First-principles data

r2SCAN run on ordered Sn₀.₇₅Ge₀.₂₅O₂ (space group Pmmm) finished: conventional cell volume (12 atoms) = 137.7 Å³, volume per atom = 11.47 Å³
SevenNet-l3i5 (machine-learned potential) run on ZrCr₅MoP₄ (space group Amm2) finished: unit-cell volume = 286.9 Å³, number of formula units Z = 2
PBEsol run on SrMg₂PtPb (space group I4mm) finished: conventional cell volume (10 atoms) = 247.6 Å³, volume per atom = 24.76 Å³
WC run on TiTa₂Mo (space group Fm3̄m) finished: unit cell volume = 267.1 Å³, number of atoms in the cell = 16